Calculated properties

Within r2SCAN+rVV10, Cs2CeP2S7 (space group C2) is found to have an E_above_hull of 3 meV/atom, a cohesive energy of the solid of 4.12 eV atom⁻¹ and a volumetric mass density of 3.25 g cm⁻³. Within r2SCAN+rVV10, barium tin sulfide (Ba3SnS4) (space group Pmm2, no. 25) is found to have an E_above_hull of 53 meV/atom, a cohesive energy of the solid of 4.74 eV atom⁻¹, a volumetric mass density of 4.45 g cm⁻³ and a heat of formation with spin-orbit effects included of -1.935 eV atom⁻¹.